Simulation summary

| Compound | Symmetry | Case | Method | Remark | Result | experiment |
|---|---|---|---|---|---|---|
| Na8CsB21O36 | #82 | Si(B), at (0.12, 0.77, 0.17), Wyckoff 8g, synthesis conditions most conducive to this defect | r2SCAN with HSE06 band edges | - | formation energy with the Fermi level at midgap -0.19 eV | - |
| Ca2YNbO6 | P21/c | - | r2SCAN shifted to the HSE06 gap | - | refractive index at 589 nm at 54° to the c axis 2.04; refractive index n along [010] at λ = 589 nm 2.07; 589 nm refractive index along an indicatrix axis inclined at 19° to a 2.07 | - |
| FeLi3N2 | #51 | - | HSE | - | calculated bandgap energy 3.01 eV | - |
| SiP | R-3m | holes | r2SCAN with spin–orbit coupling | The undoped crystal's own electrons and holes change the coefficient by 10 μV/K or more up to 10¹⁸ per cm³ at 600 K and up to 10¹⁹ at 900 K, and the second set's often at heavier doping and lower temperature too. Those values hang on the gap, and on giving electrons and holes the same relaxation time. r2SCAN usually makes a gap too narrow. HSE06 gives these bands a gap of 1.09 eV | max. power factor/τ (T = 300 K) 5.6 ×10¹⁰ W/(m K² s); max. power factor/τ (T = 600 K) 14 ×10¹⁰ W/(m K² s); max. power factor/τ (T = 900 K) 23 ×10¹⁰ W/(m K² s) | - |
| InSc3YN5 | #44 | - | GGA-PBEsol | - | isotropic aggregate VS 4.810 km/s; Debye temperature from elastic wave velocities 690.9 K | - |
| Al2Ag2SeS3 | #5 | - | r²SCAN | - | B0 66 GPa | - |
| HfSn2Te6 | #12 | - | rVV10 | - | minimum optical phonon frequency ω_min at the Γ point (imaginary modes negative) 24.85 cm-1 | - |
| Pb2KRb2F7 | #12 | - | r²SCAN | - | valence-band separation Ev1 − Ev2 0.42 eV | - |
| CoFeZr2 | #123 | - | r²SCAN | - | EFG Vzz (Co) 0.84 ×10²¹ V/m²; EFG asymmetry parameter η at the Co site 0.00; absolute value of eQV_zz/h at the cobalt nucleus 8.53 MHz; highest pure quadrupole resonance frequency of cobalt 1.83 MHz | - |
| KAl(CO3)2 | R-3 | at 300 K | r²SCAN | - | median speed of heat-carrying phonons along the highest-κ direction 2.9 km/s; median relaxation time τ of the heat carriers in the direction of maximum thermal conductivity 4.6 ps | - |
| kesterite ZnAg2SiSe4 | - | - | r²SCAN | - | rms vibrational amplitude of silver along a single axis at T = 0 K 0.056 Å; rms vibrational amplitude of zinc along a single axis at T = 0 K 0.051 Å; rms vibrational amplitude of silicon along a single axis at T = 0 K 0.049 Å; rms vibrational amplitude of selenium along a single axis at T = 0 K 0.046 Å | - |
| MgCu2SiSe2S2 | #5 | - | r²SCAN | - | absolute value of eQV_zz/h at the magnesium nucleus 6.01 MHz; highest pure quadrupole resonance frequency of magnesium 1.80 MHz; EFG Vzz (Si) -0.134 ×10²¹ V/m²; EFG asymmetry parameter η at the Si site 0.96; EFG Vzz (Se) 25.0 ×10²¹ V/m²; EFG asymmetry parameter η at the Se site 0.15 | - |
| NH4VO(PO4)·H2O | #4 | - | r2SCAN+U+rVV10 | - | phonon cut-off frequency ν_max 3570 cm-1; maximum ωLO(Γ) 3570 cm-1; average phonon frequency 985 cm-1; first-moment Debye temperature 1889 K; width of the largest phonon bandgap 1257 cm-1; E_ZPE 183.1 meV per atom | - |
| C15H15N3O2S | #2 | - | r2SCAN with spin–orbit coupling | - | spin splitting of the valence band 0.00 meV; valence-band spin-splitting strength αv 0.00 eV Å; spin splitting of the conduction band 0.00 meV; k-linear conduction-band spin-splitting coefficient 0.00 eV Å | - |
| Ag2YLa3 | #26 | - | r²SCAN | - | cell volume per atom 30.2 Å3/atom | - |
| InTlSe2 | #140 | in the unit cell of TlInTe2 | rev-vdW-DF2 | - | calculated bandgap energy 0.98 eV | InTlSe2 (TlSe type, I4/mcm): smallest direct gap 1.36 eV (single crystal, forbidden direct transition, extrapolated to zero pressure, optical absorption) |
| F-43m GaP(110) on Fm-3m PbS(100) | - | - | r2SCAN+rVV10 | - | work of separation (WoS) 0.43 J/m²; shortest distance across the interface 2.33 Å; interface dipole Δ 0.96 eV | - |
| PtHfS4 | #164 | biaxially strained by +2% in the (0001) plane | r2SCAN+D3(BJ) | - | minimum optical phonon frequency ω_min at the Γ point (imaginary modes negative) 27.48 cm-1 | - |
| Pd4FeMn | #65 | - | r²SCAN | - | maximum spin moment within an atomic sphere 4.03 μB | - |
| BiLa3S6 | #11 | - | r²SCAN | - | B0 73 GPa | - |
| Sn2ScAgTe4 | #10 | - | r2SCAN+rVV10 | - | B0 53 GPa | - |
| NbAs(001) on a cubic TaN(100) substrate | - | - | r2SCAN+rVV10 | - | shortest distance across the interface 2.23 Å | - |
| IrSnRhO6 | #102 | - | r²SCAN | - | per-atom electron population of the occupied Rh(4d) states 7.1; occupied Rh 4d band centre relative to EF -3.00 eV; per-atom electron population of the occupied Sn(5s) states 0.6; occupied Sn 5s band centre relative to EF -7.79 eV; per-atom electron population of the occupied Sn(5p) states 0.8; occupied Sn 5p band centre relative to EF -5.86 eV | - |
| Ga2TeSe2 | I41md | (101) surface, ending in half a plane of Ga over Te and, on the other side, ending in half a plane of Ga over 3 Se | r2SCAN+rVV10 | - | average surface energy 0.60 J/m²; height of occupied surface states above the valence-band maximum (VBM) 0.61 eV; energy of the lowest unoccupied surface state below the CBM 1.31 eV; directionally averaged mean tensile surface stress f 0.3 N/m | - |
| CrK3Rb3Cl8 | #12 | - | r2SCAN+U+rVV10 | - | formation energy relative to the convex hull 45 meV per atom; theoretical density 2.38 g/cm^3 | - |
| Ga4ZnIr3Sr2 | #115 | - | r²SCAN | metallic, and in good metals electrons carry most of the heat | Pugh's ductility index (B/G) 3.47; speed of longitudinal sound waves 3.96 km/s; shear-wave speed cs 1.81 km/s; average sound velocity 2.04 km/s; θ_Debye 226 K; κph,min 0.59 W m⁻¹ K⁻¹ | - |
| Pb2Sb2O7 | #46 | hole-type charge carriers | HSE06 with spin–orbit coupling | - | absolute Seebeck coefficient S(T = 900 K) at doping level N = 1e+18 cm⁻³ 817 μV K⁻¹; absolute Seebeck coefficient S(T = 900 K) at doping level N = 1e+19 cm⁻³ 619 μV K⁻¹; absolute Seebeck coefficient S(T = 900 K) at doping level N = 1e+20 cm⁻³ 420 μV K⁻¹; absolute Seebeck coefficient S(T = 900 K) at doping level N = 1e+21 cm⁻³ 221 μV K⁻¹ | - |
| Sr2ZnAsP | Pmmn | - | r²SCAN | - | ε∞ (r2SCAN) 8.67 | - |
| Si3Ge(112) [diamond structure (110)] on a RuTe2(110) substrate | - | - | r2SCAN+rVV10 with HSE06 band edges | - | VBO (Si3Ge relative to RuTe2) 0.85 eV; CBO (Si3Ge relative to RuTe2) 0.97 eV | - |
| La2FeAlO6 | C2/m | +2% biaxial strain in the (001) plane | MACE-MPA-0 (machine-learned potential) | - | total energy per atom referenced to zero strain 8.820 meV per atom; half-trace of the in-plane stress tensor (compression negative) 5.833 GPa | - |
| avogadrite (KBF4) | Pnma | (100) surface, 13.0 Å film | DFT-LDA | - | surface ionization energy 8.23 eV | - |
| Ni3Cu3Ta2 | #187 | - | r²SCAN | - | theoretical density 11.98 g/cm^3; average nearest-neighbor distance ⟨dNN⟩ 2.558 Å; unit-cell edge length a 5.248 Å; c 4.234 Å; mean separation ⟨d⟩ between tantalum and its 12 closest neighbors 2.627 Å | - |